{"formula": "Ta3Mo2WB6", "sg": "C2", "xc": "GGA-PBEsol", "density of states within about 0.4 eV of the Fermi energy [states/eV per atom]": 0.343}
{"formula": "Al5GdNi2", "sg": "No. 12", "xc": "r2SCAN meta-GGA", "density of states within about 0.4 eV of the Fermi energy [states/eV per atom]": 0.315, "spin polarization around the Fermi energy [%]": 0.95, "largest single-site spin moment (m_max) [Bohr magnetons]": 6.832}
{"formula": "ScHf6N8", "sg": "Fm-3m", "case": "neutral Hf vacancy, 30-atom cell", "xc": "GGA-PBEsol", "density of states within about 0.4 eV of the Fermi energy [states/eV per atom]": 0.106}
{"formula": "Cu3Pt2", "sg": "No. 12", "case": "neutral Pt vacancy, 30 atoms/cell", "xc": "r2SCAN meta-GGA", "density of states within about 0.4 eV of the Fermi energy [states/eV per atom]": 0.549}
{"formula": "CuFe2Zr2", "sg": "No. 15", "xc": "DFT-LDA", "density of states within about 0.4 eV of the Fermi energy [states/eV per atom]": 1.134}
{"formula": "Ni2Ga2Al", "sg": "P-3m1", "xc": "HSE06 hybrid DFT", "density of states within about 0.4 eV of the Fermi energy [states/eV per atom]": 0.214}
{"formula": "CuRh2RuSc8", "sg": "No. 139", "xc": "HSE06 hybrid DFT", "density of states within about 0.4 eV of the Fermi energy [states/eV per atom]": 0.676}
{"formula": "SbTeY2", "sg": "No. 166", "xc": "MS-B86bl", "density of states within about 0.4 eV of the Fermi energy [states/eV per atom]": 0.385}
{"formula": "ordered Hf0.25Ti0.75Zr2N", "sg": "No. 12", "xc": "optB88-vdW", "density of states within about 0.4 eV of the Fermi energy [states/eV per atom]": 0.746}
{"formula": "Hf2S10TiV2", "sg": "No. 164", "case": "vanadium-site Bi, 1/6 substitution", "xc": "vdW-DF2", "remark": "doubtful: the cells may differ in a second way, such as a distortion that only some of them made, so their differences needn't come from the stated change", "density of states within about 0.4 eV of the Fermi energy [states/eV per atom]": 0.319, "spin polarization around the Fermi energy [%]": 69.02, "largest single-site spin moment (m_max) [Bohr magnetons]": 1.329}
{"formula": "Ge3Hf3Ni2", "sg": "No. 63", "xc": "GGA-PBEsol", "density of states within about 0.4 eV of the Fermi energy [states/eV per atom]": 0.536, "Voigt–Reuss–Hill shear modulus [GPa]": 86.27, "Hill-averaged Young's modulus [GPa]": 221.0, "polycrystalline Poisson's ratio ν (Hill average)": 0.281}
{"formula": "Au5Sn", "sg": "R32", "case": "In substituting for Sn, 1 in 4", "xc": "HSE12s", "density of states within about 0.4 eV of the Fermi energy [states/eV per atom]": 0.234}
{"formula": "Pd9InSb2", "sg": "P-3m1", "case": "on the lattice of Ni9InSb2", "xc": "SOGGA11", "density of states within about 0.4 eV of the Fermi energy [states/eV per atom]": 0.287}
{"formula": "NbRu2Ti", "sg": "No. 12", "xc": "HISS", "density of states within about 0.4 eV of the Fermi energy [states/eV per atom]": 0.497}
{"formula": "ZrCoNiSn", "sg": "F-43m", "case": "Pd substituting for Co, 1 in 8", "xc": "GGA-PBEsol", "density of states within about 0.4 eV of the Fermi energy [states/eV per atom]": 0.861, "spin polarization around the Fermi energy [%]": 0.59, "cell spin magnetic moment [Bohr magnetons]": 0.101, "largest single-site spin moment (m_max) [Bohr magnetons]": 0.436}
{"formula": "AgCuIn8Ni2", "sg": "No. 89", "case": "Ni-site Fe (site 2 of 2), 1/4 substitution", "xc": "GGA-PBEsol", "density of states within about 0.4 eV of the Fermi energy [states/eV per atom]": 0.494, "spin polarization around the Fermi energy [%]": -14.01, "cell spin magnetic moment [Bohr magnetons]": 2.535, "largest single-site spin moment (m_max) [Bohr magnetons]": 2.179}
{"formula": "C4Nb3Ti5", "sg": "No. 8", "case": "neutral C vacancy (site 1 of 3), 24 atoms/cell", "xc": "HSE06 hybrid DFT", "density of states within about 0.4 eV of the Fermi energy [states/eV per atom]": 0.462}
{"formula": "NTi3Zn3", "sg": "No. 227", "case": "Zn-site Cd (12-fold site), 1/12 substitution", "xc": "DFT-LDA", "density of states within about 0.4 eV of the Fermi energy [states/eV per atom]": 0.716}
{"formula": "Al4CuRu", "sg": "No. 139", "case": "neutral Al vacancy, 24 atoms/cell", "xc": "vdW-DF-cx", "density of states within about 0.4 eV of the Fermi energy [states/eV per atom]": 0.454}
{"formula": "A15 V3Au", "sg": "Pm-3n", "case": "Zr substituting for V, 1 in 24", "xc": "r2SCAN+D3(BJ)", "remark": "doubtful", "density of states within about 0.4 eV of the Fermi energy [states/eV per atom]": 1.060, "spin polarization around the Fermi energy [%]": 10.08, "cell spin magnetic moment [Bohr magnetons]": 6.714, "largest single-site spin moment (m_max) [Bohr magnetons]": 1.329}
{"formula": "PdPt4RhTa6", "sg": "No. 139", "xc": "r2SCAN meta-GGA", "density of states within about 0.4 eV of the Fermi energy [states/eV per atom]": 0.590, "Voigt–Reuss–Hill shear modulus [GPa]": 112.5, "Hill-averaged Young's modulus [GPa]": 294.4, "mixing energy relative to Ta3RhPt2 and Ta3PdPt2 in the P4/mmm structure [meV/atom]": -1.050, "polycrystalline Poisson's ratio ν (Hill average)": 0.309}
{"formula": "CMoN2Nb2", "sg": "No. 156", "case": "Nb-site Sb (next to 3 C and 3 N), 1/8 substitution", "xc": "GGA-PBEsol", "density of states within about 0.4 eV of the Fermi energy [states/eV per atom]": 0.138}
{"formula": "Hf2Nb3C5", "sg": "C2/m", "case": "Zr substituting for Nb (site 2 of 2), 1 in 9", "xc": "GGA-PBEsol", "density of states within about 0.4 eV of the Fermi energy [states/eV per atom]": 0.290}
{"formula": "AlSnTi2", "sg": "No. 123", "case": "Ti-site Hf, 1/16 substitution", "xc": "r2SCAN meta-GGA", "density of states within about 0.4 eV of the Fermi energy [states/eV per atom]": 0.663}